bct indium (001)/face-centered cubic palladium (100) interface, fit 3 / r2SCAN+rVV10 / work per unit area to separate the interface into two free surfaces 3.50 J m⁻² / shortest interatomic distance across the interface 2.59 Å / CPD -1.17 eV
MnSnTe2 (space group R-3m, #166) / r2SCAN+rVV10 / abs(m_spin) on Mn (SOC) 4.44 Bohr magnetons
ordered Sr0.5Ca0.5Si2 (space group I-4m2, #119) / r²SCAN / Si–Si nearest-neighbor distance 2.28 Å / Ca–Si nearest-neighbor distance 3.13 Å / Sr–Si nearest-neighbor distance 3.15 Å
KHfO(AsO4) (space group Pna21, #33), (011) surface / r²SCAN / specific surface energy 0.89 J m⁻²
ZnMn3O7 (space group R-3, #148) / r2SCAN+U / T_Curie 45 K / magnetic transition temperature (MFA) 108 K / ΘCW 108 K / magnon band width 31 meV / Dsw 10 meV Å² / Aex 0.32 pJ/m
delafossite AgAlO2 (space group R-3m), O vacancy / r2SCAN with HSE06 band edges (remark: further charges may be stable) / spectral width of the emission at T = 300 K (h⁺ capture, initial q = 0) 0.41 eV
Sr2CuAuAs2 (space group P-6m2, #187) / r²SCAN / main component Vzz of the EFG tensor at Sr -1.00 ×10²¹ V/m² / EFG asymmetry (Sr) 0.00 / size of the Sr NMR quadrupolar coupling CQ 7.39 MHz / position of the highest-frequency peak in the strontium NQR spectrum 1.23 MHz / main component Vzz of the EFG tensor at Cu 8.82 ×10²¹ V/m² / EFG asymmetry (Cu) 0.00
monoclinic VTe2 (space group C2/m), sheet, 1 layer / HSE03 / net magnetic moment μ 0.52 μB/atom
Re3S5Te (space group Cm, #8) / r2SCAN+D3(BJ) (remark: without LO-TO splitting) / maximum zone-center phonon frequency (no LO-TO splitting) 401 1/cm
ZrIrZn (space group Cmcm, #63), (011) surface / r²SCAN / work function Φ 3.78 eV
BaAg2In5 (space group Immm, #71), (011) surface, terminated by half a layer of Ba over In / r²SCAN / work function Φ 2.84 eV
Cs2CuCl4 (space group Pnma, #62) / r2SCAN+rVV10 / vibrational Helmholtz free energy at 50 K 20 meV atom⁻¹ / vibrational Helmholtz free energy at 100 K 12 meV atom⁻¹ / vibrational Helmholtz free energy at 200 K -19 meV atom⁻¹ / vibrational Helmholtz free energy at 298 K -61 meV atom⁻¹ / vibrational Helmholtz free energy at 600 K -234 meV atom⁻¹ / vibrational Helmholtz free energy at 1000 K -523 meV atom⁻¹
FeCo3Ge (space group Cmcm, #63) / r²SCAN / formation energy from the elements -0.13 eV per atom
NdBi2O4Br (space group P4/mmm, #123), N at the O position (N_O) / r2SCAN with HSE06 band edges / zero-phonon line energy E_ZPL for capture of a hole by the defect with charge -1 1.41 eV / Franck–Condon shift for hole capture at charge -1 0.92 eV / mean phonon energy Eph for capture of a hole by the -1 charge state 36 meV / lower limit of the Huang-Rhys parameter for hole capture at q = -1 25.6 / classical hole capture barrier (q = -1) 0.07 eV
Sn2PSe2 (space group R-3m, #166), -1.6% axial strain in the [11-20] direction / MS0 / calculated band gap Eg 0.00 eV
MgIn5Sn2 (space group Pbam, #55) / r²SCAN / partial DOS of In 5s states at EF per eV and In atom 0.15 / partial DOS of In 5p states at EF per eV and In atom 0.29 / partial DOS of Sn 5s states at EF per eV and Sn atom 0.081 / partial DOS of Sn 5p states at EF per eV and Sn atom 0.51